At the HSE12s level, Ti4C3O [Cmmm] shows a cell volume V of 156.6 Å³, a number of formula units Z of 2 and a volume per atom of 9.785 Å³.

According to vdW-DF3-opt2, Ga5BN6 [P-62m] has a cell volume V of 151.7 Å³ and a number of formula units Z of 1.

According to vdW-DF-cx, BaCuSn2 [Cmcm] has a cell volume V (Z = 4) of 432.5 Å³.

According to r2SCAN, SrMg6Zn3 [No. 11] has a cell volume V of 442.2 Å³, a number of formula units Z of 2 and a volume per atom of 22.11 Å³.

At the PET-OMat-S (machine-learned potential) level, Na2PdAs2 [No. 63] shows a cell volume V of 466.4 Å³, a number of formula units Z of 4 and a volume per atom of 23.32 Å³.

At the LDA level, HfSnSe2Te2 [No. 6] shows a cell volume V (Z = 1) of 166.4 Å³ and a volume per atom of 27.74 Å³.

At the r2SCAN level, sodium magnesium fluoride [No. 62] shows a cell volume V of 222.3 Å³ and a number of formula units Z of 4.

At the PBEsol level, Pt3Si [No. 12] shows a cell volume V of 233.6 Å³ and a number of formula units Z of 4.